HSE06+SOC run on half-Heusler LuNiBi [F4̄3m, No. 216], p-type carriers finished: peak τ-scaled power factor σS²/τ at 300 K = 4.2 ×10¹⁰ W/(m K² s), peak τ-scaled power factor σS²/τ at 600 K = 11 ×10¹⁰ W/(m K² s), peak τ-scaled power factor σS²/τ at 900 K = 18 ×10¹⁰ W/(m K² s)
DFT (r2SCAN) run on Ba₃SrN₂F₂ [Cm, No. 8] finished: E_hull = 3 meV/atom, crystal binding energy relative to isolated atoms = 4.39 eV atom⁻¹, density ρ = 5.37 g/cm^3
r2SCAN+U run on GaZrMoO₆ [P4₂nm, No. 102], 300 K finished: lattice thermal conductivity along the a axis within a single 100 nm grain = 4.2 W/mK, intragrain lattice thermal conductivity along b for a grain size of 100 nm = 4.2 W/mK, lattice thermal conductivity along the c axis within a single 100 nm grain = 3.7 W/mK
r2SCAN+rVV10 run on Tl₂BaCeCl₈ [Pmmm, No. 47] finished: hole effective mass along [010] = 0.74 m_e, hole effective mass along the a axis = 1.3 m_e, hole effective mass along c = 1.7 m_e
DFT (r2SCAN) run on Ti₅CrFe₄ [P4/mmm, No. 123] finished: slope of ln(magnetic moment) vs. ln(volume) = 4.89, B = 184 GPa
r2SCAN+SOC run on Hf₆Co₅ [Immm, No. 71] finished: spin magnetization μ₀M = 0.21 T
r2SCAN with HSE06 band edges run on B [Pnnm], B vacancy, site 4g at 0.33 0.98 0, in the growth that favours it most finished: energy of defect formation with the Fermi level at the gap centre = 1.42 eV
hybrid DFT (HSE06) run on MgCd₂HgTe₄ [P4̄2m, No. 111], pressure: 1 GPa finished: unit cell dimension a = 6.480 Å, lattice constant c = 6.497 Å, density ρ = 5.845 g/cm^3, ⟨dNN⟩ = 2.792 Å, d_min(Mg–first shell) = 2.776 Å, first-shell Mg bond distance (max.) = 2.776 Å